When Mg<sub>12</sub>RuIn<sub>6</sub> [R-3] is calculated with r2SCAN, the unit-cell volume (hexagonal axes, Z = 3) is 1243 Å³ and the volume per atom is 21.80 Å³.
We ran PET-OMat-S (machine-learned potential) on Sr<sub>7</sub>CaIn<sub>2</sub>Bi<sub>2</sub> [Fmm2] and found that its unit-cell volume is 1941 Å³ and its number of formula units Z is 4.
We ran PBEsol on Sr3PBr3 [Pm-3m] and found that its unit-cell volume is 230.1 Å³ and its number of formula units Z is 1.
When δ′-Ti2N [I41/amd] is calculated with HSE06, the unit-cell volume is 148.5 Å³, the number of atoms in the cell is 12 and the volume per atom is 12.37 Å³.
We ran r2SCAN+rVV10 on C<sub>14</sub>H<sub>12</sub>N<sub>2</sub>O<sub>2</sub> [P2<sub>1</sub>/c] and found that its unit-cell volume is 547.8 Å³, its number of atoms in the cell is 60 and its volume per atom is 9.130 Å³.
We ran r2SCAN+U on CuMoO<sub>2</sub> [R-3m] and found that its unit-cell volume (hexagonal axes, Z = 3) is 157.0 Å³ and its volume per atom is 13.08 Å³.
We ran MACE-MPA-0 (machine-learned potential) on Cr<sub>5</sub>Fe<sub>3</sub> [Cmmm] and found that its unit-cell volume is 186.0 Å³, its number of formula units Z is 2 and its volume per atom is 11.63 Å³.
When Cu<sub>3</sub>Sn<sub>4</sub> [C2/m] is calculated with PBEsol, the unit-cell volume is 270.1 Å³, the number of atoms in the cell is 14 and the volume per atom is 19.30 Å³.
We ran PBEsol on VGeO<sub>4</sub> [I-4] and found that its unit-cell volume is 219.6 Å³, its number of atoms in the cell is 12 and its volume per atom is 18.30 Å³.
When HfTiSe4 [P2/m] is calculated with rVV10, the unit-cell volume is 144.7 Å³ and the number of formula units Z is 1.
When Rb2PbNp2Se6 [C2/m] is calculated with r2SCAN+rVV10, the unit-cell volume (22 atoms) is 746.7 Å³.
When simple cubic germanium is calculated with LDA, the unit-cell volume (1 atom) is 19.10 Å³ and the volume per atom is 19.10 Å³.
When germanium diselenide [P3<sub>1</sub>21] is calculated with PBEsol, the unit-cell volume (Z = 3) is 235.1 Å³.
When HfNbN<sub>2</sub> [Pmm2] is calculated with r2SCAN+SOC, the unit-cell volume (Z = 1) is 45.40 Å³.
When VGe [P2<sub>1</sub>3] is calculated with PBEsol, the unit-cell volume (Z = 4) is 111.7 Å³ and the volume per atom is 13.96 Å³.
We ran r2SCAN on ZrVO<sub>3</sub>(PO<sub>4</sub>) [R-3] and found that its unit-cell volume (hexagonal axes, 240 atoms) is 3737 Å³.
When Li<sub>3</sub>CeY<sub>2</sub>Te<sub>6</sub> [C2/m] is calculated with r2SCAN+rVV10, the unit-cell volume is 701.0 Å³ and the number of atoms in the cell is 24.
We ran PBEsol on CsNa2AsSe4 [I-42m] and found that its unit-cell volume (Z = 2) is 501.3 Å³.
We ran PBEsol on chalcopyrite ZnGeSb<sub>2</sub> [I-42d] and found that its unit-cell volume is 449.2 Å³ and its number of atoms in the cell is 16.
When platinum(IV) bromide [Fdd2] is calculated with r2SCAN+rVV10, the unit-cell volume (Z = 8) is 1046 Å³.
We ran r2SCAN+SOC on Ta2TiWSi4 [Pmm2] and found that its unit-cell volume (8 atoms) is 122.1 Å³.
When K<sub>2</sub>MgGeO<sub>4</sub> [I-4] is calculated with LDA, the unit-cell volume (16 atoms) is 232.7 Å³.
We ran r2SCAN on diiron silicide [P4/mmm] and found that its unit-cell volume is 63.90 Å³ and its number of atoms in the cell is 6.
We ran r2SCAN on CoRh<sub>12</sub>Ir<sub>3</sub> [P4/mmm] and found that its unit-cell volume is 218.7 Å³ and its number of formula units Z is 1.
We ran PET-OMat-S (machine-learned potential) on Nb<sub>7</sub>Ti [I4/mmm] and found that its unit-cell volume is 290.2 Å³ and its number of formula units Z is 2.
When Mo<sub>2</sub>SiO<sub>5</sub> [R32] is calculated with r2SCAN, the unit-cell volume (hexagonal axes) is 570.2 Å³ and the number of formula units Z is 6.
When Th<sub>4</sub>Co<sub>5</sub>AlSi<sub>14</sub> [I4] is calculated with r2SCAN, the unit-cell volume (48 atoms) is 805.4 Å³.
When L21 AuAgZn<sub>2</sub> is calculated with vdW-DF-cx, the unit-cell volume (16 atoms) is 245.6 Å³ and the volume per atom is 15.35 Å³.
When NbNi<sub>3</sub>P<sub>3</sub> [P6<sub>3</sub>/mmc] is calculated with r2SCAN+rVV10, the unit-cell volume (14 atoms) is 182.1 Å³.
We ran PET-OMat-S (machine-learned potential) on MnCoGe [P6<sub>3</sub>/mmc] and found that its unit-cell volume is 73.84 Å³ and its number of atoms in the cell is 6.
When CaYRh4Sn2 [P-6m2] is calculated with r2SCAN, the unit-cell volume (Z = 1) is 157.9 Å³.
When CaMnCoP<sub>2</sub> [I-4m2] is calculated with PET-OMat-S (machine-learned potential), the unit-cell volume (Z = 2) is 147.7 Å³ and the volume per atom is 14.77 Å³.